First-principles data

We ran DFT (r2SCAN) on a neutral interstitial H atom (H_i) in TcLiF6 [Fm-3m] (32-atom cell) and found that its largest shift of a host atom is 0.038 Å.
We ran DFT (r2SCAN) on a neutral Nb-on-Al antisite (next to 6 Al and 6 Ti) in TiNbAlN [P-6m2] (32-atom cell) and found that its largest shift of a host atom is 0.072 Å.
When a neutral Cu interstitial in Mo2SSeTe2 [Pm] (36-atom cell) is calculated with r²SCAN+rVV10, the largest shift of a host atom is 0.143 Å.